First-principles data

1. Li2SrGeS4 [I-42m], Co on Li's site: DD-RSH-CAM (+/0) donor level above the valence band 3.66 eV, (+/0) donor level below the conduction band 0.47 eV, (0/2−) transition level above the valence band 4.11 eV, (0/2−) transition level below the conduction band 0.02 eV
2. monoclinic potassium dititanate [C2/m]: HSE06 electronic dielectric constant 3.16, refractive index (RI) 1.78, birefringence 0.081, sub-bandgap reflectance 0.078, αel 14.0 Å³ per formula unit
3. tetragonal ZnRu2U [P4/mmm]: r2SCAN occupation n_6d per U atom 3.3, uranium 6d band centre (filled states only, Fermi level at zero) -3.60 eV, occupation n_5f per U atom 2.9, uranium 5f band centre (filled states only, Fermi level at zero) -1.82 eV, occupation n_4d per Ru atom 7.3, ruthenium 4d band centre (filled states only, Fermi level at zero) -2.75 eV
4. Ta2V2GeSi [P4mm], Al substituting for Ge, 1 in 4: PBEsol density of states within about 0.4 eV of the Fermi energy 0.524 states/eV per atom
5. monoclinic VGaO3 [P2_1/m]: HSE06 theoretical direct gap Eg^dir 3.43 eV
6. orthorhombic bromine nitrate [P2_12_12_1]: r2SCAN+rVV10 modulus of the bromine nuclear quadrupole coupling e²Qq/h 1085 MHz, highest-frequency Br NQR line 542 MHz
7. monoclinic Fe2SrF6 [C2/m]: r2SCAN+U Nv at 300 K 1.3e+21 cm^-3, ΔE to next VB (same spin) 0.11 eV, E_VBM − E_VBM(opposite spin) 1.80 eV
8. Mg2CuGaSe4 [I-42m]: r2SCAN ε(0) 8.5
9. monoclinic SnPbAt4 [P2/m]: r2SCAN+rVV10 b-axis electron effective mass 0.18 m_e, electron effective mass me* along the c direction 0.18 m_e, electron effective mass along the a axis 0.49 m_e
10. tetragonal Rh9TiHf2 [P4/mmm]: r2SCAN Im ε_inter at ħω = 3 eV 27, Im ε_inter at ħω = 5 eV 11
11. hexagonal BiRb3 [P6_3/mmc]: r2SCAN+rVV10 elastic constant C11 21.1 GPa, elastic constant C12 9.5 GPa, elastic constant C13 3.3 GPa, elastic constant C33 23.6 GPa, elastic constant C44 3.7 GPa
12. tetragonal PdRh3Y4 [P4/mmm]: PET-OMat-S (machine-learned potential) (remark: without LO-TO splitting) highest optical phonon frequency at Γ 208 cm^-1
13. Ag3Zn5Al3 [P3m1]: r2SCAN a-axis plasma energy ħω_p 6.54 eV, ħω_p,b 6.54 eV, ωp (E ∥ c) 6.73 eV
14. tetragonal CoLi2Sr2O2S2 [I4/mmm]: PBEsol unit-cell parameter a 3.813 Å, c lattice constant 19.07 Å, ρ 4.124 g/cm³, average nearest-neighbor distance ⟨dNN⟩ 2.278 Å, shortest O–neighbor distance in the first coordination shell 1.906 Å, maximum first-shell O–neighbour separation r_max 1.906 Å
15. ZnS [P3m1], at 600 K: r2SCAN third-order anharmonic force in classically sampled thermal configurations as a percent of the harmonic force 28, percentage share of four-phonon interactions in the scattering of heat-conducting phonons 30, coherences' conductivity κC as a percentage of total lattice thermal conductivity 6
16. cubic In5Gd3O12 [Ia-3d]: HSE06 theoretical band gap 3.40 eV
17. Ca2NiC4 [Ibam]: r2SCAN closest C–C contact distance 1.28 Å, first-neighbor distance r(Ni–C) 2.00 Å, first-neighbor distance r(Ca–C) 2.54 Å
18. AgGaTe2(110)/AgAlTe2(110), lattice match 4: r2SCAN+rVV10 (remark: this method missed its lab check) valence band offset Ev(AgGaTe2) − Ev(AgAlTe2) 0.19 eV, conduction band offset Ec(AgGaTe2) − Ec(AgAlTe2) -0.78 eV
19. Si(001) contacted by TaSi2, with segregated Te: r2SCAN with HSE06 band edges (remark: this method failed its lab check) Schottky barrier Φn 0.41 eV, Schottky barrier Φp 0.71 eV
20. tetragonal BiHf2Sc2Sb [I4mm]: r2SCAN elastic constant C11 123 GPa, elastic constant C12 74.3 GPa, elastic constant C13 61.9 GPa, elastic constant C33 165 GPa, elastic constant C44 40.9 GPa, elastic constant C66 66.3 GPa
21. rhombohedral SnPdF6 [R-3]: r2SCAN energy above the convex hull 0.0 meV/atom, cohesive energy 3.81 eV/atom, ρ 4.99 g/cm³, DFT+SOC formation energy -2.224 eV/atom
22. triclinic Zr3La4O12 [P1], missing lanthanum atom, on the 1a site, fractional coordinates 0.1, 0.27, 0.57: r2SCAN with HSE06 band edges (remark: further charges may be stable) (3+/2+) triple donor level above the valence band 0.67 eV, (3+/2+) triple donor level below the conduction band 4.81 eV, (2+/0) transition level above the valence band 1.25 eV, (2+/0) transition level below the conduction band 4.23 eV, (0/−) acceptor level above the valence band 1.73 eV, (0/−) acceptor level below the conduction band 3.75 eV
23. (CuxIn1−x)2O (x = 0.75) [Pn-3m], substitutionally disordered alloy: HSE06 (remark: The cell didn't keep the structure that is given, since its atoms moved up to 1.4 Å from their sites, so its values are those of a distorted form) theoretical band gap 0.43 eV
24. Ti3Ni12Sn [P4/mmm]: r2SCAN plasma frequency ωp 2.09 eV, root-mean-square Fermi velocity 4.24 ×10⁵ m/s, resistivity–mean free path product (ρλ) 50.2 ×10⁻¹⁶ Ω m², lowest plasma frequency ωp 1.59 eV, largest principal value of ωp 2.30 eV, product of resistivity and electron mean free path along the most favourable axis 39.2 ×10⁻¹⁶ Ω m²